DFT results

We ran r2SCAN on WMo2PtN in P4/mmm, no. 123 and found that its resistivity times mean free path along worst axis is 8.56 ×10⁻¹⁶ Ω m².
We ran r2SCAN on NiRhIrPt in P4mm, no. 99 and found that its resistivity times mean free path along worst axis is 13.6 ×10⁻¹⁶ Ω m².
We ran r2SCAN on La2Co4GaGe3 in P-4m2 and found that its resistivity times mean free path along worst axis is 44.0 ×10⁻¹⁶ Ω m².
When Ti5Si2Bi2 in Cmce, no. 64 is calculated with r2SCAN, the resistivity times mean free path along worst axis is 32.3 ×10⁻¹⁶ Ω m².
We ran r2SCAN on Mn4Co8Ga3Al in R-3m, no. 166 and found that its resistivity times mean free path along worst axis is 268 ×10⁻¹⁶ Ω m² and its spin polarisation of current is 2 %.
When Mn2IrO6 in Pnnm, no. 58 is calculated with r2SCAN+U, the resistivity times mean free path along worst axis is 743 ×10⁻¹⁶ Ω m² and the spin polarisation of current is 99 %.
We ran r2SCAN on V2RuPd6 in C2/m, no. 12 and found that its resistivity times mean free path along worst axis is 13.3 ×10⁻¹⁶ Ω m² and its spin polarisation of current is -1 %.
When TaNi5Zn2 in I4/mmm, no. 139 is calculated with r2SCAN, the resistivity times mean free path along worst axis is 29.7 ×10⁻¹⁶ Ω m².
We ran r2SCAN on MgNiIn3 in P2_1/m, no. 11 and found that its resistivity times mean free path along worst axis is 20.7 ×10⁻¹⁶ Ω m².
We ran r2SCAN on Sc2PtZn in P4/mmm and found that its resistivity times mean free path along worst axis is 13.0 ×10⁻¹⁶ Ω m².
When V2PtN in Cmcm, no. 63 is calculated with r2SCAN, the resistivity times mean free path along worst axis is 37.0 ×10⁻¹⁶ Ω m².
We ran r2SCAN on Sc2HfRh4Zn in R-3m, no. 166 and found that its resistivity times mean free path along worst axis is 28.6 ×10⁻¹⁶ Ω m².